Compound	Space group	Theory	Remark	Result
Ag6AlBi	Pmm2	PBE	-	unit cell volume (Z = 1) 154.2 Å³; volume per atom 19.28 Å³
Ca2La5Si2	Cmce	r2SCAN	-	cell volume V (Z = 4) 1283 Å³; volume per atom 35.64 Å³
tetragonal CoNi$_4$Al$_5$	P4/mmm, #123	r2SCAN	-	volume of the unit cell 116.4 Å³; number of formula units Z 1; volume per atom 11.64 Å³
tetragonal CrPt$_4$CoP	P4/mmm, #123	PBEsol	doubtful	cell volume 98.39 Å³; number of formula units Z 1
tetragonal Mg$_2$SeTe	I$\bar{4}$2d, #122	PET-OMat-S+D3(BJ) (machine-learned potential)	-	volume of the unit cell (16 atoms) 467.4 Å³
orthorhombic CaIrB	Pnma, #62	r2SCAN	-	volume of the unit cell 224.8 Å³; number of atoms in the cell 12; volume per atom 18.73 Å³
gamma-cuprous bromide	-	PBEsol+U	-	volume of the conventional unit cell (8 atoms) 175.6 Å³
orthorhombic GeFBr	Pmn2$_1$, #31	r2SCAN+rVV10	-	cell volume (6 atoms) 129.3 Å³
cubic MgCrF$_3$	Pm$\bar{3}$m, #221	r2SCAN	-	unit-cell volume 59.95 Å³; number of atoms in the cell 5
rhombohedral Sc$_5$Zr$_3$N$_8$	R$\bar{3}$m, #166	r2SCAN	-	conventional cell volume (hexagonal axes, Z = 3) 557.8 Å³; volume per atom 11.62 Å³
rhombohedral Be$_2$Zn$_2$STe$_3$	R3m, #160	PBEsol	-	volume of the unit cell (hexagonal axes) 544.9 Å³; number of atoms in the cell 24; volume per atom 22.70 Å³
tetragonal UPt$_8$	I4/mmm, #139	r2SCAN	-	unit cell volume (18 atoms) 292.7 Å³